cubic AuAl5S8 (F-43m) was studied in r²SCAN, where its Frohlich constant for electrons equals 0.534, its electron polaron binding energy equals 29 meV, its effective mass of the electron polaron equals 0.29 m0, its hole polaron binding energy equals 64 meV and its effective longitudinal optical phonon frequency equals 54 meV.
Within r²SCAN, cubic RhPSe (P213) is found to have a maximum e_33 over all directions of 0.18 C/m², a maximum longitudinal piezoelectric strain coefficient of 1.1 pC/N, a largest shear piezoelectric modulus d of 1.8 pC/N, a magnitude of the hydrostatic piezoelectric coefficient d_h of 0.0 pC/N, a piezoelectric voltage constant g_33 maximized over crystal orientation of 5.9 mV m/N and a largest electromechanical coupling k_t² of 0.1 %.
cubic ZrIrBi (F-43m) (calculated at 600 K) was studied in r²SCAN, where its frequency below which phonons contribute 50% of κ_L equals 55 cm-1 and its frequency below which phonons contribute 90% of κ_L equals 101 cm-1.
monoclinic NiV3O8 (C2) was studied in HSE06, where its largest absolute integrated magnetization in any Ni atomic sphere equals 1.67 Bohr magnetons and its largest absolute integrated magnetization in any V atomic sphere equals 0.68 Bohr magnetons.
Within r²SCAN, a V3Pd/InGaP2(001) Schottky junction is found to have an interface energy E_int of -0.18 J/m2.
tetragonal AgAu6In2 (P42/mnm) was studied in r²SCAN, where its bulk modulus B_0 equals 126 GPa.
monoclinic C6H4Ag2N4 (P21/c) was studied in r2SCAN+rVV10, where its shear elastic modulus equals 20.2 GPa, its Young's modulus E equals 52.8 GPa, its Poisson's ratio (μ) equals 0.30, its ρ equals 3.33 g/cm3, its bulk modulus equals 19.6 GPa and its elastic anisotropy index Aᵁ equals 26.
Within r2SCAN+rVV10, Ba4IrAuI2 (P2/m) is found to have an I 5p orbital occupancy per atom of 5.7 and a band center ε_5p − E_F of occupied I states of -4.59 eV.